Calculated properties

Na6Fe2ClO8F [Fm-3m] by a learned potential, quasi-harmonic to first order, on a structure that the potential relaxed and DFT didn't → mean linear thermal expansion at 300 K by a learned potential 20.5 10⁻⁶/K, mean Grüneisen parameter at 300 K by a learned potential 1.10, thermal pressure coefficient at 300 K by a learned potential 2.43 MPa/K, thermal expansion along a at 300 K by a learned potential 20.5 10⁻⁶/K, thermal expansion along b at 300 K by a learned potential 20.5 10⁻⁶/K, thermal expansion along c at 300 K by a learned potential 20.5 10⁻⁶/K